Computed values

formula & symmetry & functional & theoretical density [g/cm^3] & signed distance to the hull of all other phases (positive above) [meV per atom] & atomisation energy per atom [eV/atom] \\
\hline
Ba2AgO2Cl & No. 187 & r²SCAN+rVV10 & 4.86 & 30 & 4.71 \\